| crystal | space group | method | result |
|---|---|---|---|
| hexagonal Ca₂H₃NO₆ | P6̄2m | DFT-PBEsol | volume of the unit cell 114.2 Å³; number of formula units Z 1; volume per atom 9.521 Å³ |
| tetragonal CaIn₆Pt | P4/mmm | DFT-PBEsol | unit-cell volume (Z = 1) 199.0 Å³ |
| CrB-type BNb | - | WC | unit cell volume (8 atoms) 90.46 Å³; volume per atom 11.31 Å³ |
| K4Sr2SiP4 | Cc | r2SCAN+rVV10 | volume of the unit cell (Z = 4) 1251 Å³ |